DFT results

1. trigonal AlGa2N2P [P3m1, no. 156]: r2SCAN cell volume V 82.82 Å³, number of atoms in the cell 6
2. hexagonal In8Co [P-62m, no. 189]: PET-OMat-S (machine-learned potential) cell volume V 221.0 Å³, number of atoms in the cell 9
3. Li2RhAl [F-43m]: rSCAN cell volume V (16 atoms) 213.3 Å³
4. tetragonal AgCuHf4 [P4/mmm, no. 123]: r2SCAN cell volume V (Z = 1) 116.9 Å³
5. monoclinic Ti3Sr2O8 [C2/m, no. 12]: PBEsol cell volume V 342.2 Å³, number of formula units Z 2
6. orthorhombic Ga2NiO4 [Imma, no. 74]: PBEsol cell volume V 281.8 Å³, number of formula units Z 4
7. Cu5O4 [C2/m]: r²SCAN+U cell volume V 195.5 Å³, number of atoms in the cell 18, volume per atom 10.86 Å³
8. rock-salt BaTe: PET-MAD-S 1.6 (machine-learned potential) cell volume V (8 atoms) 349.4 Å³, volume per atom 43.67 Å³